Computed values

Ba5TeS4 (space group C2/m) by r2SCAN+rVV10 => rms displacement at 298 K (Ba, a) 0.103 Å, rms displacement at 298 K (Ba, b) 0.101 Å, rms displacement at 298 K (Ba, c) 0.103 Å, rms displacement at 298 K (Te, a) 0.103 Å, rms displacement at 298 K (Te, b) 0.104 Å, rms displacement at 298 K (Te, c) 0.100 Å
SnTi2CaO6 (space group Amm2) by r²SCAN => rms displacement at 298 K (Ca, a) 0.084 Å, rms displacement at 298 K (Ca, b) 0.079 Å, rms displacement at 298 K (Ca, c) 0.096 Å, rms displacement at 298 K (Ti, a) 0.064 Å, rms displacement at 298 K (Ti, b) 0.062 Å, rms displacement at 298 K (Ti, c) 0.086 Å
Sr2NbVO6 (space group I4/m) by r2SCAN+U => rms displacement at 298 K (O, c) 0.088 Å, rms displacement at 298 K (O, perpendicular to c) 0.086 Å
Zr2O9As2 (space group C2/m) by r²SCAN => rms displacement at 298 K (O, a) 0.104 Å, rms displacement at 298 K (O, b) 0.109 Å, rms displacement at 298 K (O, c) 0.110 Å
Ti2Y2LiO5S2 (space group Immm) by r²SCAN => rms displacement at 298 K (S, a) 0.080 Å, rms displacement at 298 K (S, b) 0.081 Å, rms displacement at 298 K (S, c) 0.071 Å
Li2PtO3 (lithium platinate) (space group C2/m) by r²SCAN => rms displacement at 298 K (Li, a) 0.139 Å, rms displacement at 298 K (Li, b) 0.131 Å, rms displacement at 298 K (Li, c) 0.123 Å, rms displacement at 298 K (Pt, a) 0.055 Å, rms displacement at 298 K (Pt, b) 0.054 Å, rms displacement at 298 K (Pt, c) 0.060 Å
orthorhombic iron disilicide by r²SCAN => rms displacement at 298 K (Fe, a) 0.051 Å, rms displacement at 298 K (Fe, b) 0.049 Å, rms displacement at 298 K (Fe, c) 0.049 Å, rms displacement at 298 K (Si, a) 0.058 Å, rms displacement at 298 K (Si, b) 0.058 Å, rms displacement at 298 K (Si, c) 0.058 Å
Ga2MgBa2As4 (space group C2/m) by r2SCAN+rVV10 => rms displacement at 298 K (Ba, a) 0.110 Å, rms displacement at 298 K (Ba, b) 0.109 Å, rms displacement at 298 K (Ba, c) 0.120 Å, rms displacement at 298 K (Mg, a) 0.200 Å, rms displacement at 298 K (Mg, b) 0.108 Å, rms displacement at 298 K (Mg, c) 0.111 Å